tetragonal ZnHf₄ in I4/mmm by r2SCAN => Hf 5d electron count per atom (filled states) 3.1, EF-referenced center of mass of the occupied Hf 5d partial DOS -1.65 eV, Zn 3d electron count per atom (filled states) 9.9, EF-referenced center of mass of the occupied Zn 3d partial DOS -7.38 eV
monoclinic TiO₅S in C2/c by r2SCAN => Ti 3d electron count per atom (filled states) 2.0, VBM-referenced center of mass of the occupied Ti 3d partial DOS -3.06 eV, S 3p electron count per atom (filled states) 1.2, VBM-referenced center of mass of the occupied S 3p partial DOS -6.52 eV, O 2p electron count per atom (filled states) 4.8, VBM-referenced center of mass of the occupied O 2p partial DOS -2.82 eV
tetragonal Al₅PdCo₂Hf₂ in P4/mbm by r2SCAN => Al 3p electron count per atom (filled states) 2.3, EF-referenced center of mass of the occupied Al 3p partial DOS -3.66 eV
tetragonal Pd₄BaSi₄ in I4/m by r2SCAN => Ba 5p electron count per atom (filled states) 6.0, EF-referenced center of mass of the occupied Ba 5p partial DOS -14.26 eV, Pd 4d electron count per atom (filled states) 9.3, EF-referenced center of mass of the occupied Pd 4d partial DOS -4.52 eV, Si 3p electron count per atom (filled states) 2.9, EF-referenced center of mass of the occupied Si 3p partial DOS -4.40 eV
Ca6Ni2Au in Immm by r2SCAN => Ni 3d electron count per atom (filled states) 9.2, EF-referenced center of mass of the occupied Ni 3d partial DOS -1.48 eV, Au 5d electron count per atom (filled states) 9.9, EF-referenced center of mass of the occupied Au 5d partial DOS -4.43 eV
monoclinic W₂Ta₆Ti in C2/m by r2SCAN => Ti 3d electron count per atom (filled states) 2.8, EF-referenced center of mass of the occupied Ti 3d partial DOS -1.30 eV, Ta 5d electron count per atom (filled states) 4.0, EF-referenced center of mass of the occupied Ta 5d partial DOS -1.90 eV, W 5d electron count per atom (filled states) 5.1, EF-referenced center of mass of the occupied W 5d partial DOS -1.92 eV
triclinic C₁₂H₉Cl₄NO₂ in P1̄ by r²SCAN+rVV10 => C 2p electron count per atom (filled states) 2.6, VBM-referenced center of mass of the occupied C 2p partial DOS -4.89 eV, H 1s electron count per atom (filled states) 0.7, VBM-referenced center of mass of the occupied H 1s partial DOS -4.37 eV, O 2p electron count per atom (filled states) 4.6, VBM-referenced center of mass of the occupied O 2p partial DOS -3.16 eV
orthorhombic InCoHf in Cmcm by r2SCAN => Hf 5d electron count per atom (filled states) 3.1, EF-referenced center of mass of the occupied Hf 5d partial DOS -2.36 eV, Co 3d electron count per atom (filled states) 7.9, EF-referenced center of mass of the occupied Co 3d partial DOS -1.94 eV, In 5s electron count per atom (filled states) 1.1, EF-referenced center of mass of the occupied In 5s partial DOS -5.65 eV